| Compound | Space group | Method | Result |
|---|---|---|---|
| cubic bismuth (Bi) | No. 229 | PBEsol | volume of the unit cell 60.02 Å³; number of atoms in the cell 2 |
| orthorhombic NbWMo₄ | No. 65 | r2SCAN+rVV10+SOC | volume of the unit cell (Z = 2) 190.9 Å³ |